[DFT (r2SCAN)] FePb2 (#69) (remark: doubtful: the cell isn't fully relaxed): E_form = 0.30 eV atom⁻¹
[DFT (r2SCAN)] Mg2Hg2RuO6 (#12): total magnetic moment per atom = 0.00 μB/atom